Computed values

Task: estimate the the study of a defect in HSE06 (with r2SCAN+rVV10's lattice and size correction) result for a S vacancy in Cu$_2$CdSiS$_4$ (I-42m, #121).
Answer: acceptor transition level of the defect above the valence band maximum (HSE06) 2.18 eV, ΔE between deepest V$_{anion}$ level and nearest band edge (HSE06) 0.20 eV and HSE06 donor ionization energy 2.19 eV